When CB electrons in AgMgRhF$_6$ (P-31c) is calculated with HSE06 with spin–orbit coupling (remark: The electrons are so heavy that they may hop rather than move in bands, which the calculation assumes), the Seebeck coefficient S at T = 300 K and doping concentration 1e+18 cm⁻³ is -784 uV/K, the Seebeck coefficient S at T = 300 K and doping concentration 1e+19 cm⁻³ is -586 uV/K, the Seebeck coefficient S at T = 300 K and doping concentration 1e+20 cm⁻³ is -387 uV/K and the Seebeck coefficient S at T = 300 K and doping concentration 1e+21 cm⁻³ is -189 uV/K.

When electrons in Cu2CdSiSe3S (Cm) is calculated with r2SCAN with spin–orbit coupling (remark: The undoped crystal's own electrons and holes change the coefficient by 10 μV/K or more up to 10¹⁸ per cm³ at 900 K, and the second set's often at heavier doping and lower temperature too. Those values hang on the gap, and on giving electrons and holes the same relaxation time. r2SCAN usually makes a gap too narrow. HSE06 gives these bands a gap of 1.64 eV), the Seebeck coefficient S at T = 300 K and doping concentration 1e+18 cm⁻³ is -246 uV/K, the Seebeck coefficient S at T = 300 K and doping concentration 1e+19 cm⁻³ is -91 uV/K and the Seebeck coefficient S at T = 300 K and doping concentration 1e+20 cm⁻³ is -26 uV/K.

We ran r2SCAN with spin–orbit coupling on holes in distorted-rutile NbO$_2$ (I4$_1$/a) (remark: The undoped crystal's own electrons and holes change the coefficient by 10 μV/K or more up to 10¹⁹ per cm³ at 600 K and up to 10²⁰ at 900 K, and the second set's often at heavier doping and lower temperature too. Those values, of which some even have their sign reversed, hang on the gap, and on giving electrons and holes the same relaxation time. r2SCAN usually makes a gap too narrow. HSE06 gives these bands a gap of 1.49 eV; The holes are so heavy that they may hop rather than move in bands, which the calculation assumes) and found that its Seebeck coefficient S at T = 300 K and doping concentration 1e+18 cm⁻³ is 736 uV/K, its Seebeck coefficient S at T = 300 K and doping concentration 1e+19 cm⁻³ is 538 uV/K, its Seebeck coefficient S at T = 300 K and doping concentration 1e+20 cm⁻³ is 342 uV/K and its Seebeck coefficient S at T = 300 K and doping concentration 1e+21 cm⁻³ is 175 uV/K.

We ran r2SCAN with spin–orbit coupling on holes in Ru$_2$As$_3$P (Pm) (remark: The undoped crystal's own electrons and holes change the coefficient by 10 μV/K or more up to 10¹⁸ per cm³ at 600 K and up to 10²⁰ at 900 K, and the second set's often at heavier doping and lower temperature too. Those values hang on the gap, and on giving electrons and holes the same relaxation time. r2SCAN usually makes a gap too narrow. HSE06 gives these bands a gap of 0.84 eV) and found that its Seebeck coefficient S at T = 300 K and doping concentration 1e+18 cm⁻³ is 435 uV/K, its Seebeck coefficient S at T = 300 K and doping concentration 1e+19 cm⁻³ is 251 uV/K, its Seebeck coefficient S at T = 300 K and doping concentration 1e+20 cm⁻³ is 132 uV/K and its Seebeck coefficient S at T = 300 K and doping concentration 1e+21 cm⁻³ is 70 uV/K.

We ran HSE06 with spin–orbit coupling on holes in Ge$_2$SeS (Pmc2$_1$) and found that its Seebeck coefficient S at T = 300 K and doping concentration 1e+18 cm⁻³ is 506 uV/K, its Seebeck coefficient S at T = 300 K and doping concentration 1e+19 cm⁻³ is 313 uV/K, its Seebeck coefficient S at T = 300 K and doping concentration 1e+20 cm⁻³ is 156 uV/K and its Seebeck coefficient S at T = 300 K and doping concentration 1e+21 cm⁻³ is 61 uV/K.

We ran HSE06 with spin–orbit coupling on holes in NaAlF4 (Cmcm) and found that its Seebeck coefficient S at T = 300 K and doping concentration 1e+18 cm⁻³ is 750 uV/K, its Seebeck coefficient S at T = 300 K and doping concentration 1e+19 cm⁻³ is 552 uV/K, its Seebeck coefficient S at T = 300 K and doping concentration 1e+20 cm⁻³ is 354 uV/K and its Seebeck coefficient S at T = 300 K and doping concentration 1e+21 cm⁻³ is 159 uV/K.

When electrons in CuInHfS4 (Imma) is calculated with r2SCAN with spin–orbit coupling (remark: The undoped crystal's own electrons and holes change the coefficient by 10 μV/K or more up to 10¹⁸ per cm³ at 600 K and up to 10¹⁹ at 900 K, and the second set's often at heavier doping and lower temperature too. Those values hang on the gap, and on giving electrons and holes the same relaxation time. r2SCAN usually makes a gap too narrow. HSE06 gives these bands a gap of 1.29 eV), the Seebeck coefficient S at T = 300 K and doping concentration 1e+18 cm⁻³ is -365 uV/K, the Seebeck coefficient S at T = 300 K and doping concentration 1e+19 cm⁻³ is -181 uV/K, the Seebeck coefficient S at T = 300 K and doping concentration 1e+20 cm⁻³ is -60 uV/K and the Seebeck coefficient S at T = 300 K and doping concentration 1e+21 cm⁻³ is -28 uV/K.

When electrons in Hg4CdTeSe4 (I-4m2) is calculated with r2SCAN with spin–orbit coupling (remark: The undoped crystal's own electrons and holes change the coefficient by 10 μV/K or more up to 10¹⁸ per cm³ at 300 K, up to 10¹⁹ at 600 K and up to 10¹⁹ at 900 K, and the second set's often at heavier doping and lower temperature too. Those values hang on the gap, and on giving electrons and holes the same relaxation time. r2SCAN can close a real gap), the Seebeck coefficient S at T = 300 K and doping concentration 1e+18 cm⁻³ is -82 uV/K, the Seebeck coefficient S at T = 300 K and doping concentration 1e+19 cm⁻³ is -74 uV/K and the Seebeck coefficient S at T = 300 K and doping concentration 1e+20 cm⁻³ is -22 uV/K.